First-principles data

| Formula | Space group | Method | Magnetic moment [μB per formula unit] |
|---|---|---|---|
| Mn2Co | I4/mmm, tetragonal | r2SCAN | 0.00 |
| Zn3BiFeO6 | Cm, monoclinic | PBE+U | 0.00 |